Calculated properties

With r2SCAN+rVV10, we obtain for Na4Cd2Bi2O (I4/mmm) a magnetic moment per atom of 0.00 Bohr magnetons per atom. Calculations on TlCuFeF6 (C2) with hybrid DFT (HSE06) yield a computed E_g (direct) of 3.93 eV and a computed band gap in the presence of spin-orbit coupling of 3.81 eV. Calculations on Li2SiSe3 (Cmc21) with r2SCAN+rVV10 yield a ΔE_f of -0.99 eV per atom. Calculations on Al2B24C (Pnn2) with hybrid DFT (HSE06) yield a computed VBM–CBM gap of 0.00 eV. Calculations on TiFeCuAl (F-43m) with r2SCAN + spin-orbit coupling yield a MAE density of -0.13 MJ/m³. With DFT (r2SCAN), we obtain for K2Ni3S4 (Fddd) a mean net atomic charge of K from Bader analysis of 0.83 e, a mean net atomic charge of Ni from Bader analysis of 0.47 e and a mean net atomic charge of S from Bader analysis of -0.76 e. Calculations on WO3 (P-421m) with DFT (r2SCAN) yield an average electron effective mass of 1.20 m₀. As measured, WO3 (P21/c) has an electron mass of 0.9 m_e (298 K, approximate value). Calculations on Cs2PbPuO6 (C2/m) with r2SCAN shifted to the HSE06 gap yield a computed excess of the optical onset over the energy gap of 0.04 eV, a photon energy at which the direct absorption coefficient reaches 10 μm⁻¹ of 2.61 eV, a direct absorption coefficient at 589 nm of 8.4 per μm and a limiting efficiency of a 0.5-micrometre-thick solar cell based on the direct absorption spectrum of 27.6 %. Calculations on La2Pd6B (R-3m) with DFT (r2SCAN) yield a bulk modulus B of 124 GPa. Calculations on Mn2MoAl (Fm-3m) with DFT (r2SCAN) yield a maximum local magnetic moment of 3.40 μ_B, a saturation magnetic polarisation J_s of 1.07 T, a Fermi-level spin polarization magnitude of 16 % and an energetic preference for ferromagnetism over the lowest-lying alternative ordering of 110 meV per magnetic atom. Calculations on conduction electrons in monoclinic K2SnCl6 with r2SCAN + spin-orbit coupling yield a thermopower S with 1e+18 carriers/cm³ at 600 K of -539 μV K⁻¹, a thermopower S with 1e+19 carriers/cm³ at 600 K of -342 μV K⁻¹, a thermopower S with 1e+20 carriers/cm³ at 600 K of -162 μV K⁻¹ and a thermopower S with 1e+21 carriers/cm³ at 600 K of -37 μV K⁻¹. With HSE06+D3, we obtain for chloranil (C6Cl4O2) (+4.5% biaxial strain in the (001) plane) a maximum first-shell Cl–neighbour separation r_max of 1.686 Å and an out-of-plane strain normal to (001) of -4.072 %. Calculations on K3AcAs2S8 (C2/c) with r2SCAN+rVV10 yield a main component V_zz of the EFG tensor at Ac of -11.6 ×10²¹ V/m², a η of the EFG at Ac of 0.08, a main component V_zz of the EFG tensor at As of -4.75 ×10²¹ V/m², a η of the EFG at As of 0.36, an unsigned quadrupole coupling constant (QCC) of As of 35.8 MHz and a highest zero-field quadrupole resonance frequency of the As nuclei of 18.3 MHz. With vdW-DF3-opt2, we obtain for Ta3S4 (P63/m) a ΔE_f of -1.08 eV per atom. With PBEsol+U, we obtain for Mg2GeSe4 (Fd-3m) (at 1.5 GPa) a wavenumber of the lowest-lying optical phonon at the Brillouin zone centre (negative if imaginary) of 48.31 cm^-1. Calculations on a (100) slab of Zr4Ir2N (Fd-3m) (a half-occupied layer of Zr termination above Zr) with DFT (r2SCAN) yield a surface energy of 2.17 J m⁻². With DFT (r2SCAN), we obtain for Hf2FeRu (P4/mmm) an imaginary part of the dielectric constant due to interband transitions at 3 eV of 19 and an imaginary part of the dielectric constant due to interband transitions at 5 eV of 15. Calculations on La3AuN3 (P4/mmm) with HSE03+SOC yield a computed VBM–CBM gap of 0.00 eV. With hybrid DFT (HSE06), we obtain for a (101) slab of Sr2Sn (Pnma) (Sr termination above Sn, from the bulk band edges) a CBM depth below vacuum of 2.48 eV. With r2SCAN+rVV10, we obtain for Al2MoTe4 (P422) a magnetic moment per atom of 0.00 Bohr magnetons per atom. Calculations on La3MgGa2 (P4/mmm) with DFT (r2SCAN) yield a small-sphere absorption in water over the 400–700 nm range of 17 μm²/μm³ and a small-sphere absorption in water over the 700–1350 nm range of 3.9 μm²/μm³. With DFT (r2SCAN), we obtain for Ti5As2S (Pbam) a ΔE_f of -1.08 eV per atom. Calculations on CoNiGeSi3 (R3m) (-0.8% uniaxial strain along [0001]) with DFT-PBEsol yield a cell volume per atom of 13.1 Å3/atom. Calculations on Ti2Nb3Mo2 (C2/m) with DFT (r2SCAN) yield an unsigned quadrupole coupling constant (QCC) of Mo of 2.28 MHz and a highest zero-field quadrupole resonance frequency of the Mo nuclei of 0.671 MHz. Calculations on orthorhombic BeSiN2 (Pna21) with TASK yield a computed TASK lowest direct band gap minus fundamental band gap of 0.16 eV. Calculations on La2Mg2Sb2N (I4/mmm) with DFT (r2SCAN) yield a ΔE_f of -1.17 eV per atom. Calculations on Fm-3m NaF(100) on Fm-3m HfO2(111) with r2SCAN+rVV10 with HSE06 band edges yield a valence band offset E_v(NaF) − E_v(HfO2) of -2.39 eV and a conduction band offset E_c(NaF) − E_c(HfO2) of 1.02 eV. Calculations on Os substituting for Fe in Fe2PtPdSi2 (P4mm) (1 in 8) with hybrid DFT (HSE06) (remark: doubtful: the cells may differ in a second way, such as a distortion that only some of them made, so their differences needn't come from the stated change) yield a near-Fermi-level density of states (DOS, window half-width ≈ 0.4 eV) of 0.230 states/eV per atom, an electron spin polarization in an energy window around E_F of -18.52 %, a total magnetic moment per cell of 18.22 μ_B and a largest local magnetic moment (spin contribution) of 3.003 μ_B. With DFT (r2SCAN), we obtain for CaAgZnF6 (P42nm) a mean net atomic charge of Ag from Bader analysis of 1.28 e, a mean net atomic charge of Ca from Bader analysis of 1.69 e, a mean net atomic charge of Zn from Bader analysis of 1.54 e and a mean net atomic charge of F from Bader analysis of -0.75 e. Calculations on amorphous 52ZrO2-48PbO (mol%) with DFT (r2SCAN) (remark: a learned potential made the glass) yield a static relative permittivity of 22.992. Calculations on Na2MoO4 (Fd-3m) with DFT (r2SCAN) yield a mean Na Bader volume of 8.1 Å^3, a mean Mo Bader volume of 10.8 Å^3 and a mean O Bader volume of 16.5 Å^3. Calculations on Nb on Hf's site in KHfS2F (P21/m) with r2SCAN with HSE06 band edges yield a number of unpaired electrons (q = +1) of 0.00, a number of unpaired electrons (q = 0) of 1 and a number of unpaired electrons (q = -1) of 2.